DFT results

According to Boltzmann equation in PET-MAD, on a structure that the potential relaxed and DFT didn't, CsAsOF2 (P212121) (temperature: 300) has a mean lattice thermal conductivity at 300 K by the Boltzmann equation in a learned potential of 0.85 W/(m K), a lattice thermal conductivity in its best direction at 300 K by the Boltzmann equation in a learned potential of 1.12 W/(m K), a lattice thermal conductivity in its worst direction at 300 K by the Boltzmann equation in a learned potential of 0.47 W/(m K), a ratio of the best direction's lattice thermal conductivity to the worst's at 300 K by the Boltzmann equation in a learned potential of 2.36, a mean lattice thermal conductivity with one isotope of each element at 300 K by the Boltzmann equation in a learned potential of 0.85 W/(m K) and a mean width of the phonons, as a share of their frequency, at 300 K by the Boltzmann equation in a learned potential of 6.54 %.
According to Boltzmann equation in PET-OMat, on a structure that the potential relaxed and DFT didn't, molybdenum trifluoride (#63) (temperature: 300) has a mean lattice thermal conductivity at 300 K by the Boltzmann equation in a learned potential of 3.53 W/(m K), a lattice thermal conductivity in its best direction at 300 K by the Boltzmann equation in a learned potential of 4.60 W/(m K), a lattice thermal conductivity in its worst direction at 300 K by the Boltzmann equation in a learned potential of 2.73 W/(m K), a ratio of the best direction's lattice thermal conductivity to the worst's at 300 K by the Boltzmann equation in a learned potential of 1.68, a mean lattice thermal conductivity with one isotope of each element at 300 K by the Boltzmann equation in a learned potential of 3.55 W/(m K) and a mean width of the phonons, as a share of their frequency, at 300 K by the Boltzmann equation in a learned potential of 3.55 %.
According to Boltzmann equation in PET-MAD, on a structure that the potential relaxed and DFT didn't, KTa2Co2BiSb2 (P3m1) (temperature: 300) has a mean lattice thermal conductivity at 300 K by the Boltzmann equation in a learned potential of 4.05 W/(m K), a lattice thermal conductivity in its best direction at 300 K by the Boltzmann equation in a learned potential of 5.48 W/(m K), a lattice thermal conductivity in its worst direction at 300 K by the Boltzmann equation in a learned potential of 1.18 W/(m K), a ratio of the best direction's lattice thermal conductivity to the worst's at 300 K by the Boltzmann equation in a learned potential of 4.64, a mean lattice thermal conductivity with one isotope of each element at 300 K by the Boltzmann equation in a learned potential of 4.09 W/(m K) and a mean width of the phonons, as a share of their frequency, at 300 K by the Boltzmann equation in a learned potential of 0.90 %.
At the Boltzmann equation in PET-MAD, on a structure that the potential relaxed and DFT didn't level, CsCuHgSiTe4 (#144) (temperature: 300) shows a mean lattice thermal conductivity at 300 K by the Boltzmann equation in a learned potential of 0.35 W/(m K), a lattice thermal conductivity in its best direction at 300 K by the Boltzmann equation in a learned potential of 0.39 W/(m K), a lattice thermal conductivity in its worst direction at 300 K by the Boltzmann equation in a learned potential of 0.33 W/(m K), a ratio of the best direction's lattice thermal conductivity to the worst's at 300 K by the Boltzmann equation in a learned potential of 1.16, a mean lattice thermal conductivity with one isotope of each element at 300 K by the Boltzmann equation in a learned potential of 0.35 W/(m K) and a mean width of the phonons, as a share of their frequency, at 300 K by the Boltzmann equation in a learned potential of 7.19 %.
According to Boltzmann equation in PET-MAD, on a structure that the potential relaxed and DFT didn't, MgHfO2F2 (#65) (temperature: 300, grain: 20) has a mean lattice thermal conductivity at 300 K by the Boltzmann equation in a learned potential of 17.12 W/(m K), a lattice thermal conductivity in its best direction at 300 K by the Boltzmann equation in a learned potential of 24.52 W/(m K), a lattice thermal conductivity in its worst direction at 300 K by the Boltzmann equation in a learned potential of 11.06 W/(m K), a ratio of the best direction's lattice thermal conductivity to the worst's at 300 K by the Boltzmann equation in a learned potential of 2.22, a mean lattice thermal conductivity with one isotope of each element at 300 K by the Boltzmann equation in a learned potential of 17.29 W/(m K) and a mean width of the phonons, as a share of their frequency, at 300 K by the Boltzmann equation in a learned potential of 1.50 %.
At the Boltzmann equation in PET-MAD, on a structure that the potential relaxed and DFT didn't level, titanium dioxide (#61) (temperature: 300) shows a mean lattice thermal conductivity at 300 K by the Boltzmann equation in a learned potential of 5.45 W/(m K), a lattice thermal conductivity in its best direction at 300 K by the Boltzmann equation in a learned potential of 5.66 W/(m K), a lattice thermal conductivity in its worst direction at 300 K by the Boltzmann equation in a learned potential of 5.13 W/(m K), a ratio of the best direction's lattice thermal conductivity to the worst's at 300 K by the Boltzmann equation in a learned potential of 1.10, a mean lattice thermal conductivity with one isotope of each element at 300 K by the Boltzmann equation in a learned potential of 5.46 W/(m K) and a mean width of the phonons, as a share of their frequency, at 300 K by the Boltzmann equation in a learned potential of 3.98 %. Experiment gives TiO2 (phase not stated) a thermal conductivity of 3.4 W/(m K) (ceramic, commercial substrate).
At the Boltzmann equation in PET-MAD, on a structure that the potential relaxed and DFT didn't level, LiMg4BN4 (#123) (temperature: 300, grain: 20) shows a mean lattice thermal conductivity at 300 K by the Boltzmann equation in a learned potential of 29.78 W/(m K), a lattice thermal conductivity in its best direction at 300 K by the Boltzmann equation in a learned potential of 34.52 W/(m K), a lattice thermal conductivity in its worst direction at 300 K by the Boltzmann equation in a learned potential of 20.28 W/(m K), a ratio of the best direction's lattice thermal conductivity to the worst's at 300 K by the Boltzmann equation in a learned potential of 1.70, a mean lattice thermal conductivity with one isotope of each element at 300 K by the Boltzmann equation in a learned potential of 31.14 W/(m K) and a mean width of the phonons, as a share of their frequency, at 300 K by the Boltzmann equation in a learned potential of 1.03 %.
According to Boltzmann equation in PET-MAD, on a structure that the potential relaxed and DFT didn't, CaRh2O4 (#11) (temperature: 300) has a mean lattice thermal conductivity at 300 K by the Boltzmann equation in a learned potential of 24.29 W/(m K), a lattice thermal conductivity in its best direction at 300 K by the Boltzmann equation in a learned potential of 32.80 W/(m K), a lattice thermal conductivity in its worst direction at 300 K by the Boltzmann equation in a learned potential of 10.11 W/(m K), a ratio of the best direction's lattice thermal conductivity to the worst's at 300 K by the Boltzmann equation in a learned potential of 3.25, a mean lattice thermal conductivity with one isotope of each element at 300 K by the Boltzmann equation in a learned potential of 24.60 W/(m K) and a mean width of the phonons, as a share of their frequency, at 300 K by the Boltzmann equation in a learned potential of 0.60 %.
At the Boltzmann equation in PET-OMat, on a structure that the potential relaxed and DFT didn't level, Ni2O3H2Cl (#62) (temperature: 300) shows a mean lattice thermal conductivity at 300 K by the Boltzmann equation in a learned potential of 3.72 W/(m K), a lattice thermal conductivity in its best direction at 300 K by the Boltzmann equation in a learned potential of 4.27 W/(m K), a lattice thermal conductivity in its worst direction at 300 K by the Boltzmann equation in a learned potential of 3.30 W/(m K), a ratio of the best direction's lattice thermal conductivity to the worst's at 300 K by the Boltzmann equation in a learned potential of 1.29, a mean lattice thermal conductivity with one isotope of each element at 300 K by the Boltzmann equation in a learned potential of 3.75 W/(m K) and a mean width of the phonons, as a share of their frequency, at 300 K by the Boltzmann equation in a learned potential of 3.71 %.